Simulation summary

Task: estimate the r2SCAN+U result for spinel CdFe2O4(311) surface (Fd-3m, No. 227) (terminated by half a layer of Fe, with 2 O beneath).
Answer: computed E_g(surface) 1.08 eV

Task: estimate the DFT (r2SCAN) result for rhombohedral CaAl2As2O7(10-11) surface (R32, No. 155) (terminated by half a layer of Ca, with O beneath).
Answer: computed E_g(surface) 3.15 eV